beta-BaVSi2O7
functional: r²SCAN+U
energy above hull: 10 meV/atom
density: 4.14 g/cm³
observed: BaVSi2O7 (suzukiite): density = 4 g/cm³